Calculated properties

1. Ag5Au6Ga (#71): r2SCAN Ag-4d N(EF) per eV per Ag atom 0.047, Au-5d N(EF) per eV per Au atom 0.088, Ga-4s N(EF) per eV per Ga atom 0.14, Ga-4p N(EF) per eV per Ga atom 0.51
2. La5SbS4 (Immm): r2SCAN+rVV10 EFG tensor eigenvalue Vzz for Sb -2.87 ×10²¹ V/m², asymmetry parameter of the electric field gradient at Sb 0.19, absolute value of eQV_zz/h at the antimony nucleus 37.7 MHz, highest zero-field quadrupole resonance frequency of the Sb nuclei 11.2 MHz
3. Sr2Co(SeO3)2Cl2 (P21/c): r2SCAN+U B/G ratio 2.12, longitudinal sound velocity 4.70 km/s, transverse speed of sound 2.53 km/s, average sound velocity 2.82 km/s, T_Debye 331 K, minimum phonon thermal conductivity 0.84 W m⁻¹ K⁻¹
4. YScN2 (#166), (21-34) surface, YScN2-terminated, with YScN2 beneath: r2SCAN direction-averaged surface stress (tensile positive) 0.8 N/m
5. MnFe3Ga2 (#15): r2SCAN worst-axis ρ0λ 15.8 ×10⁻¹⁶ Ω m², current spin polarization 78 %
6. GaAl3As4 (#215): r2SCAN (remark: signs depend on the cell's orientation) linear EO (Pockels) coefficient r41 -1.35 pm/V
7. CdZnS2 (#115), As_S center: r2SCAN, against HSE06's band edges acceptor charge transition level referenced to the VBM 1.27 eV, energy separation between the deepest defect level and the nearest band edge 1.27 eV
8. SrCaCdTeO6 (#8), on the lattice of SrCaMgTeO6: PBEsol wavenumber of the lowest-lying optical phonon at the Brillouin zone centre (negative if imaginary) -30.99 cm^-1, mean electronic dielectric constant ε∞ 4.194, orientationally averaged refractive index in the long-wavelength limit 2.048
9. FeNi3Al4 (#123): r2SCAN (remark: metallic, and in good metals electrons carry most of the heat) B/G ratio 1.91, longitudinal sound velocity 6.71 km/s, transverse speed of sound 3.73 km/s, average sound velocity 4.15 km/s, T_Debye 540 K, minimum phonon thermal conductivity 1.5 W m⁻¹ K⁻¹
10. Fr2RbBiCl6 (#14): r2SCAN+rVV10 hull distance 13 meV/atom, theoretical density 4.28 g/cm3, formation enthalpy with spin-orbit coupling -1.875 eV per atom
11. HfTiPd4 (#12): r2SCAN EFG tensor eigenvalue Vzz for Hf -8.94 ×10²¹ V/m², asymmetry parameter of the electric field gradient at Hf 0.09, absolute value of eQV_zz/h at the hafnium nucleus 729 MHz, highest zero-field quadrupole resonance frequency of the Hf nuclei 156 MHz, EFG tensor eigenvalue Vzz for Ti -1.42 ×10²¹ V/m², asymmetry parameter of the electric field gradient at Ti 0.44
12. CsAuSe3 (#15): r2SCAN and r2SCAN+rVV10 largest ωLO among the polar modes 237 cm^-1
13. Au2CrO2 (#164), -1% biaxial strain in the (0001) plane: PBEsol wavenumber of the lowest-lying optical phonon at the Brillouin zone centre (negative if imaginary) 23.28 cm^-1
14. La5Rh2Ga (#140): r2SCAN average La Bader charge 1.05 e, average Rh Bader charge -1.73 e, average Ga Bader charge -1.80 e
15. Cr2HfS4 (#12), at 600 K: r2SCAN wavenumber below which vibrational modes carry 50% of the heat current 50 cm^-1, wavenumber below which vibrational modes carry 90% of the heat current 135 cm^-1
16. ScHfFeCo (#99): r2SCAN density of states at the Fermi level with spin-orbit coupling 0.25 per eV per atom, cohesive energy including spin-orbit coupling 5.02 eV per atom
17. Au2InSnBi (C2/m): r2SCAN+rVV10 imaginary part of the dielectric constant due to interband transitions at 3 eV 11, imaginary part of the dielectric constant due to interband transitions at 5 eV 4.2
18. Sr2Ge2Si (#12): r2SCAN imaginary part of the dielectric constant due to interband transitions at 0.5 eV 25, imaginary part of the dielectric constant due to interband transitions at 0.75 eV 28, imaginary part of the dielectric constant due to interband transitions at 1 eV 23, imaginary part of the dielectric constant due to interband transitions at 1.25 eV 18, imaginary part of the dielectric constant due to interband transitions at 1.5 eV 11, imaginary part of the dielectric constant due to interband transitions at 2 eV 12
19. Pnma GeSe (100) with a C2/m TaAs2 (100) overlayer: r2SCAN+rVV10 shortest nearest-neighbour distance across the interface 2.55 Å, interfacial dipole energy 0.93 eV
20. VMnIrGa (#119): r2SCAN real permittivity ε′ at 633 nm 5.9, imaginary relative permittivity (2nk) at 633 nm 23
21. VTiMo2Te8 (Pmm2): PBEsol+SOC electronic DOS in a window of about ±0.4 eV centered on the Fermi energy 0.682 states/eV per atom, max. atomic spin moment ms 0.590 μB, largest absolute orbital contribution to an atom's magnetic moment 0.030 μB
22. BaNi3Sn2 (#194): r2SCAN formation enthalpy -0.29 eV per atom
23. AgAuF5 (P-1), (011) surface, ending in F over F and AgAuF: r2SCAN empty surface state depth below EC 0.33 eV, direction-averaged surface stress (tensile positive) 0.6 N/m
24. La3Rh4Ga2 (C2/m): r2SCAN optical absorption per unit volume of a small spherical particle in water between 400 and 700 nm 14 μm²/μm³, optical absorption per unit volume of a small spherical particle in water between 700 and 1350 nm 5.5 μm²/μm³